Computed values

Within DFT-r2SCAN, Hf6 Rh1 Zn5 [Immm, No. 71] is found to have a plasma energy ħω_p of 2.26 eV, a root mean square (RMS) electron velocity on the Fermi surface of 2.70 ×10⁵ m/s, a resistivity–mean free path product (ρλ) of 27.8 ×10⁻¹⁶ Ω m², a minimum unscreened plasma frequency of 2.12 eV, a largest intraband plasma frequency of 2.44 eV and a ρλ along the most favorable axis of 23.5 ×10⁻¹⁶ Ω m².
Within DFT-HSE06, Al2 Ni1 Ru4 Ti1 [R-3m, No. 166] is found to have an average DOS within approximately ±0.2 eV of the Fermi level of 0.348 states/eV per atom.
C15H19N [P-1, No. 2] was studied in DFT-HSE06, where its calculated band gap E_g equals 4.71 eV.
Within DFT-r2SCAN, β-BaZn2As2(001) surface (outermost layer a half layer of Ba, subsurface As) is found to have a surface energy per unit area of 0.53 J m-2.
Within r2SCAN+rVV10 shifted to the HSE06 gap, Cd1 Mg3 Rb1 Sb3 [Pmm2, No. 25] is found to have a calculated onset–gap separation (E_onset − E_gap) of 0.38 eV, a direct absorption edge (α = 10 μm⁻¹) of 2.37 eV, a direct absorption coefficient at 589 nm of 3.4 per μm and an ideal solar conversion efficiency of a 0.5 micron thick PV cell without phonon-assisted absorption of 23.5 %.
Within DFT-r2SCAN, Ba2IrO6 [Fm-3m] is found to have a modulus of rigidity (G) of 24 GPa and an elastic modulus of 63 GPa.
cubic potassium manganese fluoride was studied in r2SCAN+U shifted to the HSE06 gap, where its direct absorption edge (α = 10 μm⁻¹) equals 7.75 eV, its direct absorption coefficient at 589 nm equals 0.00 per μm and its ideal solar conversion efficiency of a 0.5 micron thick PV cell without phonon-assisted absorption equals 0.0 %.
Ca1 Mg5 Zn2 [Immm, No. 71] was studied in DFT-r2SCAN, where its average Bader charge of Ca equals 1.34 e, its average Bader charge of Mg equals 0.96 e and its average Bader charge of Zn equals -3.07 e.
Li2O2 [P42/mnm] was studied in DFT-r2SCAN, where its ΔE_hull equals 46 meV per atom, its cohesive energy (E_coh) equals 3.69 eV atom⁻¹ and its D_calc equals 1.98 g cm⁻³. Experimentally, Li2O2 (hexagonal, P63/mmc) has a density of 2.31 g/cm³ (298 K).
Within N12, a substitutional Pd impurity at the Rh site in Rh1 Sn2 [I4/mcm, No. 140] (1-in-8 replacement) is found to have a substitution energy of 0.17 eV.
Within DFT-r2SCAN, N6 Pa2 Sr3 Zr1 [C2/m, No. 12] is found to have a Fermi-level DOS including spin-orbit effects of 0.55 per eV per atom.
C4H8BNaO4 [C2/c, No. 15] was studied in r2SCAN+rVV10, where its ΔE(VB1–VB2) equals 0.31 eV.